Calculated properties

At the r2SCAN+rVV10 level, Tb6FeBi2 (P-62m, No. 189) shows a shear modulus of 31 GPa and a Young's modulus of 79 GPa. At the r2SCAN meta-GGA level, YSc2MgC (P4/mmm) shows a shear modulus of 60.9 GPa, a Young's modulus of 146 GPa, a Poisson ratio of 0.20, a density of 3.36 g/cm³, a hydrostatic bulk modulus of 80.7 GPa and a universal anisotropy index of 0.10. According to r2SCAN meta-GGA, La3CrS6 (Pnnm, No. 58) has a shear modulus of 39.2 GPa, a Young's modulus of 101 GPa, a Poisson ratio of 0.28, a density of 4.84 g/cm³, a hydrostatic bulk modulus of 77.5 GPa and a universal anisotropy index of 0.27. At the r2SCAN+rVV10 level, BaAsF (Cmcm, No. 63) shows a shear modulus of 26.6 GPa, a Young's modulus of 67.8 GPa, a Poisson ratio of 0.27, a density of 5.42 g/cm³, a hydrostatic bulk modulus of 49.1 GPa and a universal anisotropy index of 0.63. At the r2SCAN meta-GGA level, CaNbGe (P4/nmm, No. 129) shows a shear modulus of 37.4 GPa, a Young's modulus of 93.7 GPa, a Poisson ratio of 0.25, a density of 5.16 g/cm³, a hydrostatic bulk modulus of 63.3 GPa and a universal anisotropy index of 2.2. According to r2SCAN+rVV10, CdSb2 (I4122, No. 98) has a shear modulus of 16 GPa and a Young's modulus of 41 GPa. At the r2SCAN+U+rVV10 level, beta-Ni(OH)2 shows a shear modulus of 46 GPa and a Young's modulus of 115 GPa. At the r2SCAN+U level, spinel CoCr2O4 (Fd-3m) shows a shear modulus of 82 GPa and a Young's modulus of 217 GPa. According to r2SCAN meta-GGA, SrNiZnGe2 (I-4m2, No. 119) has a shear modulus of 44.4 GPa, a Young's modulus of 112 GPa, a Poisson ratio of 0.26, a density of 6.39 g/cm³, a hydrostatic bulk modulus of 78.6 GPa and a universal anisotropy index of 0.15. At the r2SCAN meta-GGA level, MoNiP8 (P-31c, No. 163) shows a shear modulus of 114 GPa and a Young's modulus of 271 GPa. According to r2SCAN meta-GGA, TiAgB (P-3m1) has a shear modulus of 79.8 GPa, a Young's modulus of 201 GPa, a Poisson ratio of 0.26, a density of 7.02 g/cm³, a hydrostatic bulk modulus of 138 GPa and a universal anisotropy index of 1.2. At the r2SCAN meta-GGA level, Ba2Hg3Pd7O14 (C2/m, No. 12) shows a shear modulus of 36.1 GPa, a Young's modulus of 97.0 GPa, a Poisson ratio of 0.34, a density of 8.40 g/cm³, a hydrostatic bulk modulus of 93.9 GPa and a universal anisotropy index of 0.99.